First-principles data

Compound & Symmetry & Functional & Spin magnetic moment μ$_{S}$ on the europium atom [Bohr magnetons] \\
\hline
tetragonal europium diselenide & I4/mcm & HSE06 & 6.93 \\
rock-salt europium(II) sulfide & - & r²SCAN & 6.77 \\